DFT results

Formula, Space group, Functional, Result
Pd₄GeSi₃, Pm, PET-OMat-S (machine-learned potential), unit cell volume 123.8 Å³; number of atoms in the cell 8
BaAu₃Ga, I4mm, r2SCAN, unit cell volume 235.9 Å³; number of formula units Z 2; volume per atom 23.59 Å³
Ca₅Ge₃O₁₁, P1̄, r²SCAN+rVV10, unit cell volume 511.1 Å³; number of atoms in the cell 38
Ca₂Ni₃PtGe₄, P4̄m2, r2SCAN, cell volume 166.1 Å³; number of atoms in the cell 10; volume per atom 16.61 Å³